Calculated properties

C16H8Cl2CuN2O4 (space group P2_1); r2SCAN+rVV10; energy above hull: 318 meV/atom; cohesive energy: 5.33 eV/atom; density: 1.98 g/cm³
C15 HfV2 (space group Fd-3m); MS2; formation energy: 0.1 eV per atom
amorphous indium-silver-tellurium-selenium (11 at.% In, 7 at.% Ag, 30 at.% Te and 52 at.% Se); r2SCAN+rVV10 (remark: a learned potential made the glass); harmonic heat capacity (100 K): 0.198 J/(g K); harmonic heat capacity (150 K): 0.223 J/(g K); harmonic heat capacity (200 K): 0.234 J/(g K); harmonic heat capacity (250 K): 0.240 J/(g K); harmonic heat capacity (300 K): 0.243 J/(g K); harmonic heat capacity (400 K): 0.246 J/(g K)
BaV10O17 (space group C2/c); r2SCAN+U; hole mass (along b): 14 m_e; hole mass (at 16° from the normal to the bc plane): 24 m_e
Na3MnH6 (space group R-3), -3.6% biaxial strain in the (11-20) plane, other dimensions held; HSE06; largest spin moment on one atom: 1.705 μB; energy relative to the unstrained cell: 7.903 meV/atom; mean in-plane stress, positive in tension: -3.365 GPa
samarium nickel silicide SmNi2Si2 (space group I4/mmm); PBEsol; shear modulus: 76 GPa; Young's modulus: 193 GPa
intermetallic Au2TiAl (space group Fm-3m); r2SCAN; strongest Raman line: 80 cm-1
zinc chromium sulfide ZnCr5S8 (space group I-4m2), at 600 K; r2SCAN; frequency below which heat is carried (50%): 58 cm-1; frequency below which heat is carried (90%): 160 cm-1
intermetallic Nb2Ru3In2 (space group R-3m); r2SCAN; plasma frequency: 3.57 eV; rms Fermi velocity: 4.61 ×10⁵ m/s; resistivity times mean free path: 19.3 ×10⁻¹⁶ Ω m²; lowest plasma frequency: 3.46 eV; highest plasma frequency: 3.78 eV; resistivity times mean free path along best axis: 17.3 ×10⁻¹⁶ Ω m²
CGe16Zr48 (space group P2), no spin; r2SCAN; formation energy: -0.6 eV per atom
beryllium silicon nitride (BeSiN2) (space group Pmc2_1); HSE06; magnetic moment: 0.0 μB per atom
PtCoO2(11-20) [R-3m] deposited on CoF2(100) [P4_2/mnm]; r2SCAN+rVV10; shortest distance across: 1.87 Å; interface dipole: -1.41 eV
BS2Tl (space group R-3m), hole-type charge carriers; HSE06 + SOC; Seebeck coefficient at 600 K (doping 1e+18 per cm³): 766 μV/K; Seebeck coefficient at 600 K (doping 1e+19 per cm³): 567 μV/K; Seebeck coefficient at 600 K (doping 1e+20 per cm³): 369 μV/K; Seebeck coefficient at 600 K (doping 1e+21 per cm³): 172 μV/K
TiNbCuAl3 (space group R3m); vdW-DF-cx; computed band gap: 0.0 eV
ZnV2O6(001) [C2/m] deposited on BaGeF6(01-12) [R-3m]; r2SCAN+rVV10; work of separation: 0.799 J/m²; shortest distance across: 1.87 Å; interface dipole: 0.204 eV
lithium rhenium oxide Li2ReO3 (space group R-3c); r2SCAN shifted to the HSE06 gap; refractive index at long wavelengths: 2.53; electronic permittivity: 6.38; refractive index at 589 nm: 2.83; birefringence at long wavelengths: 0.252; birefringence at 589 nm: 0.340; onset of direct absorption at 1 per μm: 2.80 eV